Simulation summary

RhSiSe in P2₁3, no. 198 by r²SCAN+rVV10 → magnetization M 0.00 Bohr magnetons per atom
LaTiAsO in P4/nmm by r2SCAN → free-carrier plasma energy without interband screening 2.88 eV, smallest principal value of unscreened ħω_p 0.35 eV, lowest plasmon frequency 1.13 eV, above-plasmon transparency window width 0.00 eV, α_s (opaque sample) 69 %, visible light transmission (VLT) through a 10 nm film 63 %
Cs₃TlO₂ in Pmmn, no. 59 by HSE06 → calculated electronic band gap 1.58 eV
Ti4TaNb2 in P-1 by r2SCAN → magnitude of e²qQ/h at the Nb site 30.2 MHz, Nb NQR frequency ν_NQR (highest line) 4.92 MHz
Ag₂(NO₃)Cl in Pnma, no. 62 by r2SCAN → ρ 4.99 g/cm3
CaSc₂TiO₆ in R3, no. 146, N_{O} center, Wyckoff site 9b, x = 0.02, y = 0.33, z = 0.12, growth conditions minimizing the defect formation energy by r²SCAN with HSE06 band edges → midgap formation energy 1.76 eV
NbIrAgAl in F4̄3m, no. 216 by PBEsol → frequency of the lowest Γ-point optical mode (negative values denote imaginary frequencies) 97.39 cm^-1
Al7BN8 in Cm, As on Al's site, site 4b at 0.34 0.24 0.17, in the growth that favours it most by r²SCAN with HSE06 band edges (remark: further charges may be stable) → E_f(q = +2, E_F = E_VBM) -2.54 eV, E_f(q = +1, E_F = E_VBM) 0.88 eV, E_f(q = 0, E_F = E_VBM) 3.78 eV, E_f(q = -1, E_F = E_VBM) 8.22 eV, E_f(q = -2, E_F = E_VBM) 12.43 eV
F-43m NiMnSb(110) on Fddd TiGe2(111) by r²SCAN+rVV10 → ideal work of separation (W_sep) 2.23 J/m2, minimum atom–atom distance between film and substrate 2.30 angstrom, contact potential difference Φ(film) − Φ(substrate) 0.08 eV
GaPuCl5 in C2/c by r²SCAN+rVV10 → E above hull 245 meV atom⁻¹, E_coh 3.63 eV atom⁻¹, ρ 3.85 g/cm3, ΔE_f with SOC -1.707 eV atom⁻¹
Pb (100) contact to monolayer HfSe₂ by r²SCAN+rVV10 → unrelaxed work of adhesion 0.407 J/m2, interlayer distance 3.181 angstrom, WF of the contact 3.966 eV, vacuum level change (sheet-covered minus bare surface) 0.952 eV
LaBiS3 in P21/m by r²SCAN+rVV10 → largest eigenvalue of κ_lat (r2SCAN, phonon BTE, T = 300 K) 2.73 W m⁻¹ K⁻¹
CrPt₅, (010) film, roughly 12 Å in thickness, outermost Pt sites occupied by Ir by PBEsol+DMFT → largest long-lived d-shell local moment in the paramagnetic state 1.571 μ_B, largest unscreened (instantaneous) d-shell local moment 2.491 μ_B, mass enhancement factor 1.802
Ba3TiSn2O9 in P-3m1 by r2SCAN → F_vib including zero-point energy at 50 K 56 meV atom⁻¹, F_vib including zero-point energy at 100 K 54 meV atom⁻¹, F_vib including zero-point energy at 200 K 43 meV atom⁻¹, F_vib including zero-point energy at 298 K 23 meV atom⁻¹, F_vib including zero-point energy at 600 K -74 meV atom⁻¹, F_vib including zero-point energy at 1000 K -260 meV atom⁻¹
amorphous In66Zn16Ga11Sn7 oxide by r²SCAN+rVV10 (remark: a learned potential made the glass) → harmonic heat capacity at 500 K 0.444 kJ/(kg K), harmonic heat capacity at 600 K 0.456 kJ/(kg K)
La₆Pt₂AuN in P2₁/c, no. 14 by r2SCAN → V_zz(N) 1.88 ×10²¹ V/m², N quadrupolar asymmetry parameter η_Q 0.72, magnitude of e²qQ/h at the N site 0.928 MHz, N NQR frequency ν_NQR (highest line) 0.863 MHz